DFT (r2SCAN) run on Li7Rh in P4/mmm finished: unit cell volume (8 atoms) = 131.8 Å³
DFT (PBEsol) run on CuAl in R-3m, rhombohedral finished: unit cell volume (hexagonal axes, 6 atoms) = 79.72 Å³
DFT (r2SCAN) run on Mn3NiPd4 in Fmmm, orthorhombic finished: unit cell volume (Z = 4) = 457.0 Å³
hybrid DFT (HSE06) run on Cs4Mg2Zn2As3P in Fmm2, orthorhombic finished: unit cell volume = 1442 Å³, number of atoms in the cell = 48